| compound | space group | functional | remark | result |
|---|---|---|---|---|
| TlBSe3 | Cc | GGA-PBE | - | unit cell volume (20 atoms) 526.6 Å³; volume per atom 26.33 Å³ |
| CaSrSn2O6 | P4/mmm | MACE-MPA-0 (machine-learned potential) | - | unit cell volume 136.7 Å³; number of atoms in the cell 10 |
| alpha-titanium(III) oxide | - | r2SCAN+rVV10 | - | unit cell volume (hexagonal axes) 307.5 Å³; number of formula units Z 6 |
| ordered PdSnTe3.5Se0.5 | P1 | PET-MAD-S 1.6 (machine-learned potential) | - | unit cell volume (12 atoms) 358.0 Å³ |
| Ti4Si2CN | P-3m1 | r2SCAN+D3(BJ)-ATM | - | unit cell volume 99.38 Å³; number of atoms in the cell 8 |
| BiPb2NbO6 | Pmm2 | GGA-PBEsol | - | unit cell volume 167.1 Å³; number of atoms in the cell 10 |
| VRu3C | Pm-3m | r²SCAN | - | unit cell volume (5 atoms) 63.20 Å³ |
| cesium calcium iodide | I4/mcm | r2SCAN+rVV10 | - | unit cell volume (20 atoms) 894.8 Å³; volume per atom 44.74 Å³ |
| Sn2NbTiO6 | I4mm | GGA-PBEsol | - | unit cell volume 258.2 Å³; number of atoms in the cell 20 |
| HfSiCSn | P3m1 | GGA-PBE | doubtful: the cell's symmetry or starting geometry may have kept it from a lower structure | unit cell volume (4 atoms) 75.97 Å³ |
| CrMoO5 | P-1 | r2SCAN+U | - | unit cell volume (14 atoms) 196.3 Å³; volume per atom 14.02 Å³ |
| TaNb2V2Mo | Cmmm | HSE | - | unit cell volume (Z = 2) 191.0 Å³ |
| MgMnAl4Te8 | P-4 | r²SCAN | - | unit cell volume 455.7 Å³; number of atoms in the cell 14 |
| silver hexathiohypodiphosphate | P-31m | r2SCAN+D4 | - | unit cell volume 269.0 Å³; number of atoms in the cell 12 |
| PtAgCu5Al | R3m | GGA-PBEsol | - | unit cell volume (hexagonal axes, 24 atoms) 308.8 Å³ |
| Ti4MgSiC2 | P-6m2 | HSE | - | unit cell volume (8 atoms) 111.6 Å³ |
| europium oxysulfate | C2/c | vdW-DF-cx | - | unit cell volume 445.0 Å³; number of atoms in the cell 36 |
| C10H12N2O8S2 | P-1 | rVV10 | - | unit cell volume (34 atoms) 349.6 Å³ |
| HfNbO4 | R-3m | GGA-PBE | - | unit cell volume (hexagonal axes) 192.0 Å³; number of atoms in the cell 18; volume per atom 10.66 Å³ |
| ZrScC4 | P6/mmm | r²SCAN | - | unit cell volume (6 atoms) 52.68 Å³ |
| Si2GeO6 | C222 | SevenNet-0 (machine-learned potential) | - | unit cell volume (18 atoms) 268.1 Å³ |
| chalcopyrite-type LiPN2 | - | r2SCANh | - | unit cell volume 147.5 Å³; number of formula units Z 4 |
| BaPbTi2O6 | I4mm | GGA-PBE | - | unit cell volume 283.7 Å³; number of formula units Z 2 |
| Cs2PbCl2IBr | Fmm2 | PET-MAD-S 1.6 (machine-learned potential) | - | unit cell volume 1202 Å³; number of atoms in the cell 28; volume per atom 42.94 Å³ |
| orthorhombic strontium plumbate | - | GGA-PBE | - | unit cell volume 307.8 Å³; number of formula units Z 4; volume per atom 15.39 Å³ |
| CsNaAsH | P3m1 | r²SCAN | - | unit cell volume (Z = 1) 116.9 Å³ |
| rock-salt praseodymium arsenide | - | rVV10 | - | unit cell volume 230.2 Å³; number of atoms in the cell 8 |
| Mn3InC | Pm-3m | AM05 | - | unit cell volume 57.16 Å³; number of formula units Z 1 |
| Cs2KSb2Cl9 | P-3m1 | r2SCAN+rVV10 | - | unit cell volume (Z = 1) 440.7 Å³ |
| SrLaIr | Cmcm | GGA-PBEsol | - | unit cell volume (Z = 4) 380.6 Å³ |
| Sn2O | I4_1/amd | GGA-PBEsol | - | unit cell volume 229.9 Å³; number of atoms in the cell 12; volume per atom 19.16 Å³ |
| Y3Sc2InN6 | P2/m | r²SCAN | - | unit cell volume 160.3 Å³; number of formula units Z 1 |